Calculated properties

NiCo3Fe4 (I4/mmm) by PET-OMat-S (machine-learned potential) → volume of the conventional unit cell 183.5 Å³, number of formula units Z 2
ZnTl3AsSe4 (P1) by r²SCAN → volume of the conventional unit cell (9 atoms) 262.8 Å³
spessartine (Al2Mn3Si3O12) by B3LYP → volume of the conventional unit cell (Z = 8) 1602 Å³
NiAlPt (P3m1) by SevenNet-0 (machine-learned potential) → volume of the conventional unit cell 84.20 Å³, number of atoms in the cell 6
Ga2Ag2La (I4/mmm) by r²SCAN → volume of the conventional unit cell 210.5 Å³, number of formula units Z 2, volume per atom 21.05 Å³
Cd5S2Se3 (I-4m2) by GGA-PBEsol → volume of the conventional unit cell 534.2 Å³, number of formula units Z 2
SbVS4 (P-6m2) by PBE+D3(BJ) → volume of the conventional unit cell (6 atoms) 115.3 Å³, volume per atom 19.21 Å³
HfZrCN (Pmm2) by GGA-PBEsol → volume of the conventional unit cell (Z = 2) 96.23 Å³, volume per atom 12.03 Å³